L12 Rh₃Th was studied in DFT-r2SCAN, where its atomisation energy per atom equals 6.30 eV atom⁻¹.